DFT results

compound	space group	functional	longitudinal acoustic velocity (polycrystalline average) [km/s]	aggregate shear-wave velocity V$_S$ [km/s]	Debye temperature Θ$_D$ from the average sound velocity [K]
Na$_6$OSI$_2$	Fm-3m	MACE-MPA-0 (machine-learned potential)	3.809	2.272	256.4